Calculated properties

Compound	Space group	Theory	Remark	Result
Ta3MoS6	P6322, #182	r2SCAN	-	unit cell volume (20 atoms) 354.4 Å³
K3Np2O7	P-1	r²SCAN+U	-	volume of the unit cell (Z = 2) 403.2 Å³; volume per atom 16.80 Å³
RbIO2F2	Pca21	PBEsol	-	unit cell volume (24 atoms) 446.9 Å³
Pb3Hf2TiO9	P3m1, #156	PBE+U	-	unit-cell volume 210.9 Å³; number of formula units Z 1
CaNiAsN	P4/nmm, #129	MACE-MPA-0 (machine-learned potential)	-	unit cell volume 121.2 Å³; number of atoms in the cell 8
SrRuSi	P213, #198	r2SCAN	-	volume of the conventional unit cell (Z = 4) 271.7 Å³; volume per atom 22.64 Å³
KAsF6	R-3m	PBE	-	volume of the unit cell (hexagonal axes, 24 atoms) 377.5 Å³
zinc-blende CdTe	F-43m	Stillinger-Weber (force field)	-	unit cell volume 275.4 Å³; number of formula units Z 4; volume per atom 34.43 Å³
rhombohedral lanthanum aluminium oxide	R-3c, #167	r²SCAN+D3(BJ)-ATM	-	cell volume (hexagonal axes, 30 atoms) 324.9 Å³; volume per atom 10.83 Å³
RhCoAl2	Fm-3m, #225	SevenNet-0 (machine-learned potential)	-	conventional cell volume (Z = 4) 203.5 Å³; volume per atom 12.72 Å³
zinc-blende GaN	F-43m	vdW-DF3-opt2	-	unit cell volume 92.54 Å³; number of formula units Z 4
YbMgGe	Pnma	r2SCAN	-	unit cell volume 267.5 Å³; number of atoms in the cell 12
GeSc2S2Te2	R3m, #160	rev-vdW-DF2	-	cell volume (hexagonal axes) 552.2 Å³; number of atoms in the cell 21
cubic barium metatitanate	Pm-3m, #221	r2SCAN	-	volume of the unit cell 64.33 Å³; number of formula units Z 1
SnWO5	Pm, #6	PET-OMat-S (machine-learned potential)	-	unit cell volume 99.58 Å³; number of formula units Z 1
TiZn2Si	P4/mmm, #123	HSEsol	-	cell volume 55.15 Å³; number of atoms in the cell 4; volume per atom 13.79 Å³
TlAg3O3	P2/c, #13	r2SCAN	-	unit cell volume (Z = 4) 451.4 Å³
BaAlGeH	P3m1, #156	CHGNet 0.3.0+D3(BJ) (machine-learned potential)	-	unit-cell volume 83.19 Å³; number of formula units Z 1; volume per atom 20.80 Å³
Pd2GeSi	Pmn21, #31	PBE	-	conventional cell volume 128.0 Å³; number of formula units Z 2
β-ferrous molybdate	C2/m, #12	r²SCAN+U+rVV10	-	cell volume (48 atoms) 653.3 Å³
Zr5Al3	I4/mcm, #140	PBEsol	-	conventional cell volume (32 atoms) 641.6 Å³
Fe7Si2	P-3m1	r2SCAN	-	unit cell volume 101.6 Å³; number of formula units Z 1
Si2Ge3C	Imm2, #44	SevenNet-0 (machine-learned potential)	doubtful: it relaxed to a cell whose proportions differ from the given one's by over 8%	unit cell volume 215.8 Å³; number of formula units Z 2
Fe4As4SbP3	Cm	MS0	-	conventional cell volume (24 atoms) 348.2 Å³
InAlN2	P3m1, #156	PET-MAD-S 1.6 (machine-learned potential)	-	cell volume 103.3 Å³; number of atoms in the cell 8
Pt7Cu5	Pmm2, #25	r2SCAN	-	volume of the conventional unit cell (12 atoms) 166.1 Å³
Cu2Ni5O8	P4/mnc, #128	r²SCAN+U	-	volume of the unit cell 289.8 Å³; number of atoms in the cell 30; volume per atom 9.660 Å³
Al6MoO12	R-3, #148	PBEsol	-	unit cell volume (hexagonal axes, 57 atoms) 516.4 Å³
L12 PdAu3	Pm-3m, #221	PBE	-	cell volume 68.92 Å³; number of formula units Z 1
gadolinium(III) arsenate (GdAsO4)	I41/a, #88	r2SCAN	-	volume of the unit cell (Z = 4) 289.5 Å³
Na2InNiF8	P2/m, #10	rev-vdW-DF2	-	unit cell volume (Z = 1) 160.5 Å³
TaW4N5	P-6m2, #187	PET-OMat-S (machine-learned potential)	-	cell volume 104.9 Å³; number of atoms in the cell 10